First-principles data

| compound | symmetry | case | functional | remark | result |
|---|---|---|---|---|---|
| Hf3GeN2 | P63/mmc | - | DFT (r2SCAN) | - | one-dimensional rms displacement of Hf atoms at 298 K 0.058 angstrom; one-dimensional rms displacement of Ge atoms at 298 K 0.096 angstrom; one-dimensional rms displacement of N atoms at 298 K 0.064 angstrom |
| monoclinic Sn2Te5 | #12 | - | r2SCAN + SOC | The undoped crystal's own electrons and holes change the coefficient by 10 μV/K or more up to 10¹⁸ per cm³ at 300 K, up to 10¹⁹ at 600 K and up to 10¹⁹ at 900 K, and the second set's often at heavier doping and lower temperature too. Those values hang on the gap, and on giving electrons and holes the same relaxation time. r2SCAN usually makes a gap too narrow. HSE06 gives these bands a gap of 0.32 eV | intrinsic electrical conductivity in the most conductive direction divided by the relaxation time at 300 K 0.19 ×10¹⁸ per Ω m s; intrinsic electrical conductivity in the most conductive direction divided by the relaxation time at 600 K 1.6 ×10¹⁸ per Ω m s; intrinsic electrical conductivity in the most conductive direction divided by the relaxation time at 900 K 4.7 ×10¹⁸ per Ω m s; undoped electrical conductivity over relaxation time along the second principal axis at 300 K 0.035 ×10¹⁸ per Ω m s; undoped electrical conductivity over relaxation time along the second principal axis at 600 K 0.31 ×10¹⁸ per Ω m s; undoped electrical conductivity over relaxation time along the second principal axis at 900 K 0.90 ×10¹⁸ per Ω m s |
| tetragonal InRhNi2B | #123 | - | DFT (r2SCAN) | - | mean atomic volume 12.4 Å³ per atom |
| beta-uranyl sulfate | - | - | DFT (r2SCAN) | - | elastic stiffness C44 24.7 GPa; elastic stiffness C55 31.4 GPa; elastic stiffness C66 9.6 GPa; elastic stiffness C15 -1.4 GPa; elastic stiffness C25 1.1 GPa; elastic stiffness C35 -6.3 GPa |
| rhombohedral H3OCl | #160 | - | r2SCAN+rVV10 | - | E above hull 0.0 meV/atom; atomisation energy per atom 3.20 eV/atom; density 1.67 g/cc |
| tetragonal ZnMn3La2Ge4 | #115 | - | DFT (r2SCAN) | - | elongation of the Wulff shape 1; Wulff shape flatness 1.37; Wulff area ratio A_{hkl}/A_total for the dominant form 75 %; average surface energy γ_avg of the Wulff particle 1.005 J/m2; ΔEf (5 nm particle) -0.459 eV/atom; ECS sphericity 0.88 |
| tetragonal ZnMo | #139 | under biaxial strain of +2% in the (100) plane | DFT (PBEsol) | - | DOS near EF (about ±0.2 eV) 0.387 states/eV per atom; energy difference ΔE with respect to the unstrained lattice 11.15 meV/atom; ⟨σ∥⟩ (tension positive) 5.879 GPa |
| CuNiGe2O6 | C2/c | - | r2SCAN+U | - | E above hull 48 meV/atom; density 5.53 g/cc |
| orthorhombic ZnSr2O3 | #71 | P substitutional on O (next to 1 Zn), substituted fraction x = 1/15 | hybrid DFT (HSE06) | - | substitution energy 5.31 eV |
| D019 Fe3Sn | P63/mmc | - | MACE-MPA-0 (machine-learned potential) | without LO-TO splitting | highest phonon wavenumber at q = 0 (without LO–TO splitting) 183 cm^-1 |
| WCo5 | Cmmm | - | PBEsol+DMFT | - | maximum long-time d-shell magnetic moment in the paramagnetic phase 0.385 μB; maximum short-time (τ = 0) d-shell moment 1.502 μB; quasiparticle mass enhancement 1.640 |
| trigonal InLaGeN2O2 | #156 | - | MACE-MPA-0 (machine-learned potential) | doubtful: the cell is unstable against strain in DFT | K0 105 GPa |
| TiSe (10-10) (P63/mmc)/Si (111) (Fd-3m) interface | - | - | r2SCAN+rVV10 with HSE06 band edges | this method failed a lab check: a barrier's change between two metals on one substrate | barrier height ΦBn 0.62 eV; barrier height ΦBp 0.50 eV |
| scrutinyite-type tin dioxide | - | O interstitial | r2SCAN with HSE06 band edges | - | zero-phonon transition energy for electron capture by the q = +1 defect 1.71 eV; lattice relaxation energy for electron capture by the +1 charge state 1.22 eV; mean phonon energy Eph for capture of an electron by the +1 charge state 57 meV; Huang–Rhys factor S (lower bound, electron capture, q = +1) 21.5; classical barrier for electron capture by multiphonon emission at a center of charge +1 0.05 eV |
| monoclinic PuBaNa2Br8 | #10 | - | r2SCAN+rVV10 | - | E above hull 74 meV/atom; atomisation energy per atom 3.50 eV/atom; density 4.26 g/cc; E_form (SOC) -1.830 eV/atom |
| Fe67B28C5 amorphous alloy | - | - | DFT (r2SCAN) | a learned potential made the glass | density 7.08 g/cc |
| orthorhombic PdTh | #62 | - | DFT (r2SCAN) | - | modulus of rigidity (G) 19 GPa; Young's modulus E 54 GPa |
| Ba2LuCu3O7 | Pmmm | - | DFT (r2SCAN) | metallic, and in good metals electrons carry most of the heat | B/G 1.95; longitudinal sound velocity 5.40 km s⁻¹; vt 2.98 km s⁻¹; Debye-averaged speed of sound 3.32 km s⁻¹; θ_Debye 420 K; glass limit of κ_lat 1.1 W/mK |
| C12H8N2O4Pd | P21/c | - | r2SCAN+rVV10 | - | EFG Vzz (N) -4.29 ×10²¹ V/m²; N quadrupolar asymmetry parameter ηQ 0.09; abs(CQ) for N 2.12 MHz; maximum nitrogen nuclear quadrupole resonance (NQR) frequency 1.64 MHz |
| tetragonal Ag2Pt4Mg2B | #139 | - | DFT (r2SCAN) | - | mean atomic volume 15.3 Å³ per atom |
| rhombohedral TcCr8 | #148 | - | DFT (r2SCAN) | - | net magnetic moment μ 0.00 μB per atom |
| Rb2Zn3AcF12 | R-3m | - | DFT (r2SCAN) | - | intraband plasma frequency 0.93 eV; root-mean-square Fermi velocity 0.99 ×10⁵ m/s; ρ0 × λ 62.1 ×10⁻¹⁶ Ω m²; plasma frequency along the direction where it is lowest 0.19 eV; maximum plasma energy ħω_p 1.13 eV; ρλ product along the best axis 42.4 ×10⁻¹⁶ Ω m² |
| FeCl2 | - | sheet, two layers, parallel, Cl over Cl | HSEsol | doubtful: the run may have ended in a false, metastable or unconverged electronic or spin state | highest spin magnetic moment among all atomic sites 3.658 μB |
| cubic Au3La | #225 | - | DFT (r2SCAN) | - | La 5d PDOS at EF (states/eV/La atom) 0.42; La 4f PDOS at EF (states/eV/La atom) 0.068; Au 5d PDOS at EF (states/eV/Au atom) 0.027 |